Computed values

When ZrAu2Al2 (I222) is calculated with r²SCAN, the conventional cell volume (40 atoms) is 728.8 Å³ and the volume per atom is 18.22 Å³.
When Zr2CO (C2/c) is calculated with r²SCAN, the conventional cell volume is 404.2 Å³, the number of atoms in the cell is 32 and the volume per atom is 12.63 Å³.
When KSn2AsBr2 (P-6m2) is calculated with r²SCAN, the conventional cell volume (6 atoms) is 187.1 Å³.
We ran r²SCAN+rVV10 on cesium hexafluorotitanate (P-3m1) and found that its conventional cell volume (Z = 1) is 159.8 Å³ and its volume per atom is 17.75 Å³.
When W3TaSi2C6 (P3m1) is calculated with r²SCAN, the conventional cell volume (12 atoms) is 146.2 Å³ and the volume per atom is 12.18 Å³.
When Rb2AgAlCl6 (Fm-3m) is calculated with vdW-DF2, the conventional cell volume (Z = 4) is 1097 Å³.
When Na2GaBO4 (I-4) is calculated with HSE, the conventional cell volume is 170.9 Å³ and the number of atoms in the cell is 16.
We ran MEAM (force field) on FeCo3 (P-6m2) and found that its conventional cell volume (Z = 1) is 44.94 Å³.
When Nb2AlB6 (P6/mmm) is calculated with r²SCAN+rVV10, the conventional cell volume is 80.91 Å³, the number of atoms in the cell is 9 and the volume per atom is 8.990 Å³.
When Sc4As2PSe (P4/mmm) is calculated with MS2, the conventional cell volume is 159.6 Å³, the number of atoms in the cell is 8 and the volume per atom is 19.94 Å³.
When hexagonal iron germanide is calculated with r²SCAN+rVV10, the conventional cell volume is 87.00 Å³ and the number of atoms in the cell is 6.
When In2GaAsTe3 (Pmm2) is calculated with HSE, the conventional cell volume is 228.5 Å³ and the number of atoms in the cell is 7.
When Ba2La4Rh11 (P-3m1) is calculated with GGA-PBE, the conventional cell volume is 356.0 Å³ and the number of atoms in the cell is 17.
We ran HSE on barium zinc oxysulfide (Pca21) and found that its conventional cell volume is 344.3 Å³, its number of formula units Z is 4 and its volume per atom is 21.52 Å³.
We ran HSE on GaAl2InAs2PSb (Pm) and found that its conventional cell volume is 201.1 Å³, its number of formula units Z is 1 and its volume per atom is 25.13 Å³.
When InGaAlSb3 (P3m1) is calculated with GGA-PBE, the conventional cell volume is 194.9 Å³, the number of atoms in the cell is 6 and the volume per atom is 32.48 Å³.
We ran GGA-PBEsol on GaSc3O6 (R3) and found that its conventional cell volume (hexagonal axes) is 333.2 Å³, its number of atoms in the cell is 30 and its volume per atom is 11.11 Å³.
We ran rev-vdW-DF2 on ordered Ta0.5Nb0.5N (Imm2) and found that its conventional cell volume is 87.43 Å³ and its number of atoms in the cell is 8.
When BaCaZnAs2 (Cmc21) is calculated with PET-MAD-S 1.6 (machine-learned potential), the conventional cell volume is 532.1 Å³, the number of atoms in the cell is 20 and the volume per atom is 26.60 Å³.
When Pt12Co2Ni (I4/m) is calculated with SevenNet-l3i5 (machine-learned potential), the conventional cell volume (Z = 2) is 446.2 Å³.
When chalcopyrite ZnGeP2 (I-42d) is calculated with r²SCAN+rVV10, the conventional cell volume is 315.4 Å³ and the number of formula units Z is 4.
We ran SCAN on HgCd3S3Se (R3m) and found that its conventional cell volume (hexagonal axes) is 628.4 Å³ and its number of formula units Z is 3.
We ran GGA-PBE on A15 trivanadium silicide (Pm-3n) and found that its conventional cell volume is 104.1 Å³, its number of atoms in the cell is 8 and its volume per atom is 13.01 Å³.
When HfGeSi2O8 (I-4m2) is calculated with SevenNet-l3i5 (machine-learned potential), the conventional cell volume (24 atoms) is 249.4 Å³.